Simulation summary

TiCuAgS3 [P2_1/m]
functional: r2SCAN
remark: has imaginary modes; without LO-TO splitting
top optical phonon: 365 cm⁻¹